Calculated properties

| compound | symmetry | case | functional | remark | result |
|---|---|---|---|---|---|
| monoclinic Sb2AsS2 | C2/m | point defect K_i | a hydrogen-like model (on r2SCAN+rVV10's band mass) | a hydrogen-like estimate | defect donor level below the conduction band edge 0.00 eV; energy separation between the deepest defect level and the nearest band edge 0.00 eV |
| tetragonal InAlP2 | P-4m2 | point defect Pd_In | r2SCAN, against HSE06's band edges | - | defect donor level below the conduction band edge 1.84 eV; acceptor ionization energy ΔEA from the valence band edge 0.99 eV; energy separation between the deepest defect level and the nearest band edge 0.99 eV |
| orthorhombic Ag2S3 | Fdd2 | point defect Bi_S | r2SCAN+rVV10, against HSE06's band edges | - | defect donor level below the conduction band edge 1.55 eV; acceptor ionization energy ΔEA from the valence band edge 0.48 eV; energy separation between the deepest defect level and the nearest band edge 0.48 eV; photon energy ħω_max at the maximum of the defect emission band 1.08 eV; defect capture barrier Eb (classical) 1.86 eV |
| orthorhombic Pb5Zr2Ti3O15 | Pmm2 | point defect Co_i | r2SCAN, against HSE06's band edges | - | defect donor level below the conduction band edge 0.23 eV; energy separation between the deepest defect level and the nearest band edge 1.29 eV |